Simulation summary

With r2SCAN, we obtain for Ba2PtO3 [Immm] a computed lowest direct energy gap with spin–orbit effects of 0.94 eV.
With r²SCAN+rVV10, we obtain for CsI2 [No. 139] a computed lowest direct energy gap with spin–orbit effects of 1.59 eV.